compound  symmetry  method  shear modulus [GPa]  modulus of elasticity in tension [GPa]  ν  density [g cm⁻³]  bulk modulus [GPa]  universal elastic anisotropy (A$_{U}$)
Ti4FeCo3  P4/mmm  r2SCAN meta-GGA  90.1  226  0.25  6.62  154  0.01
GaRh$_{2}$Se$_{4}$  Fd-3m  r2SCAN meta-GGA  27.2  73.3  0.35  6.60  79.0  0.56
IrNb$_{3}$S$_{6}$  P6$_{3}$22  r2SCAN meta-GGA  80.7  196  0.22  6.35  115  0.03
Zn$_{4}$CoO$_{5}$  P3m1  r2SCAN+U  40.3  111  0.38  5.61  149  0.10